| Crystal | Symmetry | Method | Remark | Result |
|---|---|---|---|---|
| Ba₂SrCa₃Te₆ | C2/m, monoclinic | HSE06+SOC | - | intrinsic Seebeck coefficient at 900 K with DOS scattering -102 μV K⁻¹ |
| Cu₂ScGaO₄ | P3̄m1, trigonal | r²SCAN+SOC | The undoped crystal's own electrons and holes change the coefficient by 10 μV/K or more up to 10¹⁸ per cm³ at 900 K, and the second set's often at heavier doping and lower temperature too. Those values hang on the gap, and on giving electrons and holes the same relaxation time. r2SCAN usually makes a gap too narrow. HSE06 gives these bands a gap of 2.50 eV | intrinsic Seebeck coefficient at 900 K with DOS scattering -723 μV K⁻¹ |
| AgCu2VSe4 | P-42m | r²SCAN+SOC | The undoped crystal's own electrons and holes change the coefficient by 10 μV/K or more up to 10¹⁹ per cm³ at 900 K, and the second set's often at heavier doping and lower temperature too. Those values hang on the gap, and on giving electrons and holes the same relaxation time. r2SCAN usually makes a gap too narrow. HSE06 gives these bands a gap of 1.59 eV | intrinsic Seebeck coefficient at 600 K with DOS scattering 709 μV K⁻¹; intrinsic Seebeck coefficient at 900 K with DOS scattering 495 μV K⁻¹ |
| KPrPdO₃ | C2/m, monoclinic | r²SCAN+SOC | The undoped crystal's own electrons and holes change the coefficient by 10 μV/K or more up to 10¹⁸ per cm³ at 600 K and up to 10²⁰ at 900 K, and the second set's often at heavier doping and lower temperature too. Those values, of which some even have their sign reversed, hang on the gap, and on giving electrons and holes the same relaxation time. r2SCAN usually makes a gap too narrow. In the DFT code and without spin-orbit coupling, HSE06 gives these bands a gap of 2.33 eV | intrinsic Seebeck coefficient at 600 K with DOS scattering -716 μV K⁻¹; intrinsic Seebeck coefficient at 900 K with DOS scattering -503 μV K⁻¹ |
| Mg2PtSi | P63/mmc | r²SCAN+SOC | The undoped crystal's own electrons and holes change the coefficient by 10 μV/K or more up to 10²¹ per cm³ at 300 K, up to 10²¹ at 600 K and up to 10²¹ at 900 K, and the second set's often at heavier doping and lower temperature too. Those values hang on the overlap, and on giving electrons and holes the same relaxation time | intrinsic Seebeck coefficient at room temperature with DOS scattering 11 μV K⁻¹; intrinsic Seebeck coefficient at 600 K with DOS scattering 23 μV K⁻¹; intrinsic Seebeck coefficient at 900 K with DOS scattering 31 μV K⁻¹ |
| Cu₂HgSnSe₄ | Pmn2₁, orthorhombic | r²SCAN+SOC | The undoped crystal's own electrons and holes change the coefficient by 10 μV/K or more up to 10¹⁹ per cm³ at 300 K, up to 10²⁰ at 600 K and up to 10²⁰ at 900 K, and the second set's often at heavier doping and lower temperature too. Those values, of which some even have their sign reversed, hang on the gap, and on giving electrons and holes the same relaxation time. r2SCAN can close a real gap | intrinsic Seebeck coefficient at room temperature with DOS scattering -79 μV K⁻¹; intrinsic Seebeck coefficient at 600 K with DOS scattering -61 μV K⁻¹; intrinsic Seebeck coefficient at 900 K with DOS scattering -49 μV K⁻¹ |
| MgHg₂S₃ | Imm2, orthorhombic | r²SCAN+SOC | The undoped crystal's own electrons and holes change the coefficient by 10 μV/K or more up to 10¹⁸ per cm³ at 900 K, and the second set's often at heavier doping and lower temperature too. Those values hang on the gap, and on giving electrons and holes the same relaxation time. r2SCAN usually makes a gap too narrow. HSE06 gives these bands a gap of 1.53 eV | intrinsic Seebeck coefficient at 600 K with DOS scattering -789 μV K⁻¹; intrinsic Seebeck coefficient at 900 K with DOS scattering -518 μV K⁻¹ |
| Ba2PtZrO6 | Fm-3m | r²SCAN+SOC | - | intrinsic Seebeck coefficient at 900 K with DOS scattering -1051 μV K⁻¹ |
| In₂Te₂S | I4₁md, tetragonal | r²SCAN+SOC | - | intrinsic Seebeck coefficient at 900 K with DOS scattering -9 μV K⁻¹ |
| Cu₂GeO₃ | Imm2, orthorhombic | HSE06+SOC | - | intrinsic Seebeck coefficient at 900 K with DOS scattering -717 μV K⁻¹ |
| PbP7 | P21/c | HSE06+SOC | - | intrinsic Seebeck coefficient at 600 K with DOS scattering 841 μV K⁻¹; intrinsic Seebeck coefficient at 900 K with DOS scattering 612 μV K⁻¹ |
| Cu₂CdSnTe₃S | Cm, monoclinic | HSE06+SOC | - | intrinsic Seebeck coefficient at room temperature with DOS scattering -740 μV K⁻¹; intrinsic Seebeck coefficient at 600 K with DOS scattering -464 μV K⁻¹; intrinsic Seebeck coefficient at 900 K with DOS scattering -335 μV K⁻¹ |